DFT results

* orthorhombic intermetallic Ag3In (Pmmn, orthorhombic): PBEsol unit cell volume 141.9 Å³, number of atoms in the cell 8, volume per atom 17.74 Å³
* monoclinic cadmium iodide (CdI3) (C2, monoclinic): PET-OMat-S+D3(BJ) (machine-learned potential) (remark: doubtful: it relaxed to a cell whose proportions differ from the given one's by over 8%) unit cell volume (16 atoms) 648.9 Å³, volume per atom 40.56 Å³